{"formula": "L12 NbRu3", "xc": "MACE-MPA-0 (machine-learned potential)", "unit cell volume (Z = 1) [Å³]": 60.28, "volume per atom [Å³]": 15.07}
{"formula": "VWN3", "sg": "C2/c, monoclinic", "xc": "r2SCAN", "unit cell volume [Å³]": 203.4, "number of formula units Z": 4}
{"formula": "AgTa3Se6", "sg": "Cmc2_1, orthorhombic", "xc": "r2SCAN", "unit cell volume (40 atoms) [Å³]": 944.0, "volume per atom [Å³]": 23.60}
{"formula": "LaAgAlSi2", "sg": "I4mm", "xc": "PET-OMat-S (machine-learned potential)", "unit cell volume [Å³]": 202.9, "number of atoms in the cell": 10, "volume per atom [Å³]": 20.29}
{"formula": "In4Se3S", "sg": "Pm-3m", "xc": "PET-OMat-S (machine-learned potential)", "unit cell volume (8 atoms) [Å³]": 202.5}
{"formula": "SrAs", "sg": "Immm", "xc": "r²SCAN+D3(BJ)", "unit cell volume [Å³]": 257.2, "number of formula units Z": 4}
{"formula": "Nb5Mo", "sg": "P-3m1", "xc": "HSE06", "unit cell volume [Å³]": 104.0, "number of atoms in the cell": 6, "volume per atom [Å³]": 17.33}
{"formula": "Na3Au3H4F2", "sg": "Cm, monoclinic", "xc": "PET-MAD-S 1.6 (machine-learned potential)", "unit cell volume (24 atoms) [Å³]": 356.8}